Calculated properties

## sarabauite (CaSb₁₀O₁₀S₆), Sn-on-Sb substitution (Sn_{Sb}), 8f position, fractional coordinates 0.23, 0.41, 0.13, synthesis conditions most favouring the defect
r2SCAN with HSE06 band edges results
remark: further charges may be stable; The perfect crystal gains by a distortion that a defect or a carrier set off in another calculation, so it is probably unstable at 0 K, and these numbers are for the undistorted form
formation energy (charge +1, Fermi level at VBM): 0.18 eV
formation energy (charge -1, Fermi level at VBM): 1.85 eV